Computed values

interface between TiSi and Cd2SeTe(001)
functional: r²SCAN
interfacial energy per unit area (γ_int): 0.31 J/m2

NiAuZn [Cm]
functional: r²SCAN
3d-projected electron count per Ni site in the occupied bands: 9.0
occupied Ni 3d band centre relative to E_F: -1.35 eV
5d-projected electron count per Au site in the occupied bands: 9.7
occupied Au 5d band centre relative to E_F: -5.07 eV
3d-projected electron count per Zn site in the occupied bands: 10
occupied Zn 3d band centre relative to E_F: -7.53 eV

CaMnRuGe2 [I-4m2]
functional: r²SCAN
K_0: 96 GPa

C12H8Cl2MnN4 [P2_1/c]
functional: r2SCAN+rVV10
K_0: 16 GPa

BaAl2Si3O4N4 [Cmc2_1]
functional: r²SCAN
dE_g/dP: 26.0 meV/GPa
theoretical slope of E_g versus the natural logarithm of volume: -3.56 eV
theoretical change in the smallest direct energy gap per unit volumetric strain: -3.49 eV
bulk modulus B: 137 GPa

Cd4Be3Si3O12Te [P-43n]
functional: r²SCAN
remark: signs depend on the cell's orientation
piezoelectric coefficient e14: 0.20 C/m²

CsN3(112)/PbF4(001) interface
functional: r2SCAN+rVV10
W_sep: 0.50 J/m2
shortest interatomic distance across the interface: 2.88 Å
interface dipole potential: -3.53 eV

face-centered cubic platinum
functional: r²SCAN
second-order elastic constant C33: 331 GPa
second-order elastic constant C44: 55.0 GPa
second-order elastic constant C66: 55.0 GPa
experimental value: C44 76.5 GPa (fcc)

Bi2CuUS6 [R3]
functional: r2SCAN+rVV10
saturation magnetization: 0.047 T

CaCo9Si4 [I4/mcm]
functional: r²SCAN
ρλ figure of merit along the worst transport axis: 30.2 ×10⁻¹⁶ Ω m²
spin polarization of the current: 90 %

non-crystalline Si38.8B3.8O5.7N51.7
functional: r2SCAN+rVV10
remark: a learned potential made the glass
c_v (harmonic, 500 K): 0.975 J g⁻¹ K⁻¹
c_v (harmonic, 600 K): 1.05 J g⁻¹ K⁻¹

W2TaMo3 [P2/m]
functional: SevenNet-0 (machine-learned potential)
Voigt–Reuss–Hill shear modulus: 36.31 GPa
VRH Young's modulus: 104.0 GPa
Poisson's ratio (Hill): 0.433
polycrystalline longitudinal sound velocity: 4.660 km/s
transverse elastic wave velocity in the polycrystal: 1.604 km/s
elastic Debye temperature θ_D: 213.7 K